Calculated properties

At the phonons alone in r²SCAN, at 300 K level, rubidium oxide (Rb4O) (space group Pbam) (spin-orbit: if heavy) (remark: relaxed again to a volume 8% larger than its try's) shows an intrinsic (phonon-limited) resistivity ρe-ph at T = 300 K (r²SCAN plus SOC correction, if any) of 13.63 μΩ·cm and a r2SCAN electron mean free path at 300 K, including any spin-orbit correction of 34.3 nm.